* K2PdO2 (Immm): r2SCAN meta-GGA E_hull 0.0 meV/atom, E_coh per atom 3.48 eV per atom, ρ 4.47 g/cm³ [measured: density 4.44 g/cm³ (X-ray density, X-ray diffraction)]
* Tb3GaO6 (Cmc21): r2SCAN meta-GGA (remark: 4f levels left out) E_hull 0.0 meV/atom, ρ 7.95 g/cm³
* AlCuIBr3 (No. 1): r²SCAN+rVV10 E_hull 35 meV/atom, E_coh per atom 3.16 eV per atom, ρ 4.22 g/cm³, DFT+SOC formation energy -0.852 eV per atom
* Li2LaPuSe4 (P2/m): r²SCAN+rVV10 E_hull 28 meV/atom, E_coh per atom 4.59 eV per atom, ρ 5.96 g/cm³, DFT+SOC formation energy -1.833 eV per atom
* silver metatitanate (No. 15): r2SCAN meta-GGA E_hull 9 meV/atom, E_coh per atom 4.89 eV per atom, ρ 6.48 g/cm³
* Ag3SeO4F (No. 215): r2SCAN meta-GGA E_hull 18 meV/atom, E_coh per atom 3.26 eV per atom, ρ 6.08 g/cm³
* AlYPb2S5 (No. 36): r2SCAN meta-GGA E_hull 13 meV/atom, E_coh per atom 4.44 eV per atom, ρ 5.22 g/cm³, DFT+SOC formation energy -1.265 eV per atom
* AuKH (No. 12): r2SCAN meta-GGA E_hull 32 meV/atom, E_coh per atom 2.50 eV per atom, ρ 5.46 g/cm³, DFT+SOC formation energy -0.287 eV per atom